Computed values

Task: estimate the r²SCAN+U result for Li2FeGeO4 (Pmn2_1).
Answer: energy above the convex hull 0.0 meV per atom and ρ 3.93 g/cm3

Task: estimate the r2SCAN result for Mg3Ag7Zn2 (I4/mmm).
Answer: number of 4d electrons per silver atom in filled states 9.9, Ag 4d-band center vs. E_F (occupied states) -5.27 eV, number of 3d electrons per zinc atom in filled states 10 and Zn 3d-band center vs. E_F (occupied states) -7.71 eV

Q: What does r2SCAN give for a Nb4Co4Si7(101) slab (I4/mmm) (Si (out of NbSi3) termination above Si, 2 Nb, 2 Co (out of Co2Si) and 2 Si and, on the other side, Si (out of Co2Si) termination above NbSi2 (out of NbSi3) and 2 Co)?
A: The surface energy γ̄ (mean of top and bottom surfaces) is 2.50 J m⁻² and the azimuthally averaged mean surface stress (tensile > 0) is 1.9 N/m.

Q: What does optB88-vdW give for Sc2CuO4 (I4/mmm)?
A: The electronic density of states near the Fermi level (within about 0.2 eV) is 0.089 states/eV per atom.